Simulation summary

With r2SCAN+U shifted to the HSE06 gap, we obtain for tetragonal CaMg30O32Ti [P4/mmm] a calculated energy difference ΔE (absorption onset minus band gap) of 3.98 eV, a photon energy at which the direct absorption coefficient reaches 10 μm⁻¹ of 6.43 eV, an absorption coefficient at 589 nm from direct transitions of 0.00 per μm and a theoretical maximum power conversion efficiency of a 0.5 μm thick solar cell from direct absorption of 0.2 %.